First-principles data

SrLaFe2O5 in P4/mmm; PBEsol; transverse sound velocity vt of the polycrystalline aggregate: 3.354 km/s; elastic-constant Debye temperature TD: 483.1 K
monoclinic barium copper silicide Ba3Cu4Si2 in C2/m; r2SCAN; CIE L*: 76; a* value: 0.00; b* value: 5; chroma C*: 5